DFT results

r2SCAN+rVV10 shifted to the HSE06 gap gives Cs2SnBr4Cl2 (C2/m) an onset of direct absorption at 1 per μm of 3.13 eV, a calculated onset above band gap of 0.36 eV, an onset of direct absorption at 10 per μm of 3.85 eV, a direct absorption at 589 nm of 0.00 per μm and an efficiency of an ideal solar cell 0.5 μm thick by direct absorption of 3.0 %.
r2SCAN+U shifted to the HSE06 gap gives CaMn2O4 (Pbcm) an onset of direct absorption at 1 per μm of 3.69 eV, a calculated onset above band gap of 0.04 eV, an onset of direct absorption at 10 per μm of 3.93 eV, a direct absorption at 589 nm of 0.00 per μm and an efficiency of an ideal solar cell 0.5 μm thick by direct absorption of 0.6 %.
r2SCAN+U shifted to the HSE06 gap gives monoclinic Na3MoF7 (Cm) an onset of direct absorption at 1 per μm of 5.08 eV, a calculated onset above band gap of 1.23 eV, an onset of direct absorption at 10 per μm of 7.33 eV, a direct absorption at 589 nm of 0.00 per μm and an efficiency of an ideal solar cell 0.5 μm thick by direct absorption of 0.0 %.
r2SCAN+rVV10 shifted to the HSE06 gap predicts that orthorhombic Fr5NbO4F2 (Amm2) has an onset of direct absorption at 1 per μm of 5.20 eV, a calculated onset above band gap of 0.67 eV, an onset of direct absorption at 10 per μm of 6.56 eV, a direct absorption at 589 nm of 0.00 per μm and an efficiency of an ideal solar cell 0.5 μm thick by direct absorption of 0.0 %.
r2SCAN shifted to the HSE06 gap + SOC gives trigonal AcIF2 (P-3m1) an onset of direct absorption at 1 per μm of 5.20 eV, a calculated onset above band gap of 0.15 eV, an onset of direct absorption at 10 per μm of 5.72 eV, a direct absorption at 589 nm of 0.00 per μm and an efficiency of an ideal solar cell 0.5 μm thick by direct absorption of 0.0 %.
r2SCAN+rVV10 shifted to the HSE06 gap gives monoclinic Fr5RbH6 (C2/m) an onset of direct absorption at 1 per μm of 2.89 eV, a calculated onset above band gap of 0.02 eV, an onset of direct absorption at 10 per μm of 3.64 eV, a direct absorption at 589 nm of 0.00 per μm and an efficiency of an ideal solar cell 0.5 μm thick by direct absorption of 5.9 %.
r2SCAN+rVV10 shifted to the HSE06 gap predicts that trigonal RbPbBiBr6 (P-31c) has an onset of direct absorption at 1 per μm of 4.06 eV, a calculated onset above band gap of 0.21 eV, an onset of direct absorption at 10 per μm of 4.38 eV, a direct absorption at 589 nm of 0.00 per μm and an efficiency of an ideal solar cell 0.5 μm thick by direct absorption of 0.0 %.
r2SCAN+rVV10 shifted to the HSE06 gap predicts that monoclinic C7H9BO3 (P2_1/c) has an onset of direct absorption at 1 per μm of 4.62 eV, a calculated onset above band gap of 0.00 eV, an onset of direct absorption at 10 per μm of 4.65 eV, a direct absorption at 589 nm of 0.00 per μm and an efficiency of an ideal solar cell 0.5 μm thick by direct absorption of 0.0 %.
r2SCAN+rVV10 shifted to the HSE06 gap gives monoclinic CmAtBr2 (C2/m) an onset of direct absorption at 1 per μm of 4.29 eV, a calculated onset above band gap of 0.43 eV, an onset of direct absorption at 10 per μm of 4.43 eV, a direct absorption at 589 nm of 0.00 per μm and an efficiency of an ideal solar cell 0.5 μm thick by direct absorption of 0.0 %.
r2SCAN+rVV10 shifted to the HSE06 gap predicts that trigonal KBiCdCl6 (P-31c) has an onset of direct absorption at 1 per μm of 5.10 eV, a calculated onset above band gap of 0.09 eV, an onset of direct absorption at 10 per μm of 5.21 eV, a direct absorption at 589 nm of 0.00 per μm and an efficiency of an ideal solar cell 0.5 μm thick by direct absorption of 0.0 %.
r2SCAN shifted to the HSE06 gap gives Zn4B2S6O25 (P-3) an onset of direct absorption at 1 per μm of 8.05 eV, a calculated onset above band gap of 1.07 eV, an onset of direct absorption at 10 per μm of 8.56 eV, a direct absorption at 589 nm of 0.00 per μm and an efficiency of an ideal solar cell 0.5 μm thick by direct absorption of 0.0 %.
r2SCAN+rVV10 shifted to the HSE06 gap predicts that C12H8O3 (P-1) has an onset of direct absorption at 1 per μm of 3.56 eV, a calculated onset above band gap of 0.06 eV, an onset of direct absorption at 10 per μm of 3.79 eV, a direct absorption at 589 nm of 0.00 per μm and an efficiency of an ideal solar cell 0.5 μm thick by direct absorption of 1.0 %.
r2SCAN+U shifted to the HSE06 gap predicts that monoclinic MgMnGe2O6 (C2/c) has an onset of direct absorption at 1 per μm of 3.68 eV, a calculated onset above band gap of 0.90 eV, an onset of direct absorption at 10 per μm of 5.22 eV, a direct absorption at 589 nm of 0.00 per μm and an efficiency of an ideal solar cell 0.5 μm thick by direct absorption of 1.3 %.
r2SCAN shifted to the HSE06 gap gives tetragonal Li2LaGdF8 (I-4) an onset of direct absorption at 1 per μm of 9.89 eV, a calculated onset above band gap of 0.01 eV, an onset of direct absorption at 10 per μm of 10.59 eV, a direct absorption at 589 nm of 0.00 per μm and an efficiency of an ideal solar cell 0.5 μm thick by direct absorption of 0.0 %.
r2SCAN shifted to the HSE06 gap + SOC gives monoclinic LiYI4 (C2/m) an onset of direct absorption at 1 per μm of 3.69 eV, a calculated onset above band gap of 0.93 eV, an onset of direct absorption at 10 per μm of 4.02 eV, a direct absorption at 589 nm of 0.00 per μm and an efficiency of an ideal solar cell 0.5 μm thick by direct absorption of 2.8 %.
r2SCAN+rVV10 shifted to the HSE06 gap gives monoclinic silver(I) tellurite (C2/m) an onset of direct absorption at 1 per μm of 3.32 eV, a calculated onset above band gap of 0.20 eV, an onset of direct absorption at 10 per μm of 3.74 eV, a direct absorption at 589 nm of 0.00 per μm and an efficiency of an ideal solar cell 0.5 μm thick by direct absorption of 2.0 %.
r2SCAN shifted to the HSE06 gap predicts that trigonal Na2PtTeO6 (P-31c) has an onset of direct absorption at 1 per μm of 4.14 eV, a calculated onset above band gap of 0.14 eV, an onset of direct absorption at 10 per μm of 4.43 eV, a direct absorption at 589 nm of 0.00 per μm and an efficiency of an ideal solar cell 0.5 μm thick by direct absorption of 0.0 %.
r2SCAN shifted to the HSE06 gap gives BaAgAlF6 (P312) an onset of direct absorption at 1 per μm of 6.44 eV, a calculated onset above band gap of 1.37 eV, an onset of direct absorption at 10 per μm of 8.30 eV, a direct absorption at 589 nm of 0.00 per μm and an efficiency of an ideal solar cell 0.5 μm thick by direct absorption of 0.0 %.
r2SCAN+U shifted to the HSE06 gap predicts that trigonal SrCaVF6 (P-31c) has an onset of direct absorption at 1 per μm of 5.74 eV, a calculated onset above band gap of 2.33 eV, an onset of direct absorption at 10 per μm of 9.34 eV, a direct absorption at 589 nm of 0.00 per μm and an efficiency of an ideal solar cell 0.5 μm thick by direct absorption of 0.0 %.
r2SCAN+rVV10 shifted to the HSE06 gap gives monoclinic C5H7AgO2 (P2_1/c) an onset of direct absorption at 1 per μm of 3.98 eV, a calculated onset above band gap of 0.07 eV, an onset of direct absorption at 10 per μm of 4.06 eV, a direct absorption at 589 nm of 0.00 per μm and an efficiency of an ideal solar cell 0.5 μm thick by direct absorption of 0.0 %.
r2SCAN shifted to the HSE06 gap gives monoclinic SrAlVO5 (C2/c) an onset of direct absorption at 1 per μm of 4.06 eV, a calculated onset above band gap of 0.19 eV, an onset of direct absorption at 10 per μm of 4.16 eV, a direct absorption at 589 nm of 0.00 per μm and an efficiency of an ideal solar cell 0.5 μm thick by direct absorption of 0.0 %.
r2SCAN+U shifted to the HSE06 gap predicts that AgCoF3 (P-1) has an onset of direct absorption at 1 per μm of 3.88 eV, a calculated onset above band gap of 1.08 eV, an onset of direct absorption at 10 per μm of 5.32 eV, a direct absorption at 589 nm of 0.00 per μm and an efficiency of an ideal solar cell 0.5 μm thick by direct absorption of 0.7 %.
r2SCAN+U shifted to the HSE06 gap predicts that CoTe2O5 (Pnma) has an onset of direct absorption at 1 per μm of 3.86 eV, a calculated onset above band gap of 0.15 eV, an onset of direct absorption at 10 per μm of 4.13 eV, a direct absorption at 589 nm of 0.00 per μm and an efficiency of an ideal solar cell 0.5 μm thick by direct absorption of 0.3 %.
r2SCAN shifted to the HSE06 gap predicts that orthorhombic FrCuScF6 (Imma) has an onset of direct absorption at 1 per μm of 4.66 eV, a calculated onset above band gap of 0.09 eV, an onset of direct absorption at 10 per μm of 6.23 eV, a direct absorption at 589 nm of 0.00 per μm and an efficiency of an ideal solar cell 0.5 μm thick by direct absorption of 0.0 %.